Simulation summary

Q: What does r2SCAN give for Ba2SrUO6 (R-3) (remark: has imaginary modes; without LO-TO splitting)?
A: The highest optical phonon frequency at Γ is 722 cm⁻¹.